First-principles data

At the r²SCAN+rVV10 level, Yb₂ZnSe₄ (space group Fd-3m) shows a band center ε_4p − E_F of occupied Se states of -1.87 eV. At the DFT (r2SCAN) level, AuSnSe₂ (space group R-3m) shows a band center ε_4p − E_F of occupied Se states of -3.64 eV. According to r²SCAN+rVV10, Rb₃BaCe₂S₆ (space group C2/m) has a band center ε_4f − E_F of occupied Ce states of -0.84 eV, a number of electrons in occupied 3p states per S atom of 4.9 and a band center ε_3p − E_F of occupied S states of -2.16 eV. According to r²SCAN+rVV10, NbAsSe₅ (space group P2₁/m) has a band center ε_4p − E_F of occupied Se states of -3.49 eV. At the r²SCAN+rVV10 level, BaLa4Sb5 (space group Immm) shows a band center ε_5s − E_F of occupied Sb states of -7.95 eV, a number of electrons in occupied 5p states per Sb atom of 4.0 and a band center ε_5p − E_F of occupied Sb states of -1.12 eV. At the r²SCAN+rVV10 level, In₃Sn₂GeTe₆ (space group C2/m) shows a band center ε_5p − E_F of occupied Te states of -3.13 eV. At the r²SCAN+rVV10 level, Y₈Sb₃AsTe₄ (space group R-3m) shows a band center ε_5p − E_F of occupied Te states of -4.32 eV. According to r²SCAN+U+rVV10, In₄CrCl₇ (space group C2/m) has a band center ε_3p − E_F of occupied Cl states of -4.10 eV. According to r²SCAN+rVV10, Y₈GeAs₃Te₄ (space group R-3m) has a band center ε_4s − E_F of occupied As states of -11.37 eV, a number of electrons in occupied 4p states per As atom of 4.0, a band center ε_4p − E_F of occupied As states of -3.28 eV, a number of electrons in occupied 5s states per Te atom of 1.6, a band center ε_5s − E_F of occupied Te states of -12.48 eV and a number of electrons in occupied 5p states per Te atom of 4.6. At the r²SCAN+rVV10 level, Cu₅Ge₂Te₇ (space group C2) shows a band center ε_5s − E_F of occupied Te states of -11.69 eV, a number of electrons in occupied 5p states per Te atom of 4.4 and a band center ε_5p − E_F of occupied Te states of -3.29 eV. At the DFT (r2SCAN) level, Na₃FeSn₃S₈ (space group R-3m) shows a band center ε_3p − E_F of occupied S states of -3.65 eV. At the r²SCAN+rVV10 level, Ba₂AuNpS₅ (space group Cmc2₁) shows a band center ε_5f − E_F of occupied Np states of -1.16 eV, a number of electrons in occupied 3p states per S atom of 4.8 and a band center ε_3p − E_F of occupied S states of -2.36 eV. According to r²SCAN+rVV10, Bi₄CuTe₇ (space group P-3m1) has a band center ε_5s − E_F of occupied Te states of -10.87 eV, a number of electrons in occupied 5p states per Te atom of 4.3 and a band center ε_5p − E_F of occupied Te states of -2.45 eV. According to DFT (r2SCAN), PdInBi (space group F-43m) has a band center ε_6s − E_F of occupied Bi states of -11.13 eV, a number of electrons in occupied 6p states per Bi atom of 3.1 and a band center ε_6p − E_F of occupied Bi states of -3.41 eV. At the DFT (r2SCAN) level, Zr2CBi (space group R3m) shows a band center ε_6p − E_F of occupied Bi states of -3.47 eV. At the r²SCAN+rVV10 level, La6As2Te3Se (space group C2/m) shows a band center ε_4p − E_F of occupied Se states of -4.45 eV. According to r²SCAN+rVV10, MnTeSe₄ (space group C2/m) has a band center ε_4p − E_F of occupied Se states of -3.07 eV. According to r²SCAN+rVV10, Na₃PaTi₂Te₆ (space group C2/m) has a band center ε_5s − E_F of occupied Te states of -11.56 eV, a number of electrons in occupied 5p states per Te atom of 4.7 and a band center ε_5p − E_F of occupied Te states of -3.18 eV. At the r²SCAN+rVV10 level, Li₃Cr₂PaTe₆ (space group C2/m) shows a band center ε_5s − E_F of occupied Te states of -11.44 eV, a number of electrons in occupied 5p states per Te atom of 4.6 and a band center ε_5p − E_F of occupied Te states of -3.08 eV. According to r²SCAN+rVV10, Sn₄AsTe₂S (space group P2/m) has a band center ε_4p − E_F of occupied As states of -3.13 eV, a number of electrons in occupied 5s states per Te atom of 1.8, a band center ε_5s − E_F of occupied Te states of -11.44 eV, a number of electrons in occupied 5p states per Te atom of 4.3, a band center ε_5p − E_F of occupied Te states of -2.99 eV and a number of electrons in occupied 3p states per S atom of 4.6. According to r²SCAN+rVV10, Cs₂CaYbAs₂ (space group P-4m2) has a band center ε_4s − E_F of occupied As states of -10.64 eV, a number of electrons in occupied 4p states per As atom of 4.5 and a band center ε_4p − E_F of occupied As states of -2.56 eV. At the r²SCAN+rVV10 level, Ag₂PTeSe₄ (space group P1) shows a band center ε_5p − E_F of occupied Te states of -4.05 eV, a number of electrons in occupied 4p states per Se atom of 4.5 and a band center ε_4p − E_F of occupied Se states of -3.33 eV. At the DFT (r2SCAN) level, La2FeC2 (space group Pnma) shows a band center ε_2p − E_F of occupied C states of -3.17 eV. According to DFT (r2SCAN), Mo6SbS8 (space group R-3) has a band center ε_3p − E_F of occupied S states of -3.88 eV. According to r²SCAN+rVV10, Ta₂PtSe₄S₂ (space group C2/m) has a band center ε_3p − E_F of occupied S states of -3.89 eV. According to r²SCAN+rVV10, Y₈CAs₃Te₃ (space group R-3m) has a band center ε_4p − E_F of occupied As states of -3.16 eV, a number of electrons in occupied 5s states per Te atom of 1.6, a band center ε_5s − E_F of occupied Te states of -12.43 eV, a number of electrons in occupied 5p states per Te atom of 4.6 and a band center ε_5p − E_F of occupied Te states of -4.06 eV. At the r²SCAN+rVV10 level, KTlAgCl4 (space group Cmcm) shows a band center ε_4d − E_F of occupied Ag states of -3.61 eV, a number of electrons in occupied 3p states per Cl atom of 5.5 and a band center ε_3p − E_F of occupied Cl states of -2.33 eV. According to r²SCAN+rVV10, Li₂ZrGeTe₄ (space group P2/m) has a band center ε_5s − E_F of occupied Te states of -11.28 eV, a number of electrons in occupied 5p states per Te atom of 4.6 and a band center ε_5p − E_F of occupied Te states of -2.75 eV. According to r²SCAN+rVV10, Rb3Sc2PaTe6 (space group C2/m) has a band center ε_5f − E_F of occupied Pa states of -1.03 eV, a number of electrons in occupied 5s states per Te atom of 1.7, a band center ε_5s − E_F of occupied Te states of -11.71 eV, a number of electrons in occupied 5p states per Te atom of 4.8 and a band center ε_5p − E_F of occupied Te states of -3.36 eV. At the r²SCAN+rVV10 level, Bi4Se2S (space group R-3m) shows a band center ε_3p − E_F of occupied S states of -3.66 eV.